DFT results

* NiGeO3 in R3c, #161: DFT-HSE06 (remark: not the ground state) lowest optical phonon frequency at Γ (imaginary shown as negative) 200.1 cm-1
* PbZn4S3Se2 in I-4m2: DFT-HSE06 calculated bandgap energy 1.58 eV
* tetragonal AlInP2 (100) [zincblende (110)]/tetragonal InGaAs2 (100) [zincblende (110)] interface, lattice match 2: DFT-HSE06 (remark: not checked against measurements) E_v(AlInP2) - E_v(InGaAs2) -0.82 eV, E_c(AlInP2) - E_c(InGaAs2) 0.77 eV
* BaMnO2Se in Cmcm, #63, at 600 K: DFT-r2SCAN κ-weighted median phonon group velocity for transport along the most conductive direction 5.0 km s⁻¹, median lifetime of phonons carrying heat along the best-conducting direction 1.3 ps